BiS (P-3m1) was studied in vdW-DF-cx, where its unit cell volume (12 atoms) equals 321.6 Å³ and its volume per atom equals 26.80 Å³.

HfTi4O10 (P4_2/mnm) was studied in r²SCAN, where its unit cell volume equals 324.6 Å³ and its number of atoms in the cell equals 30.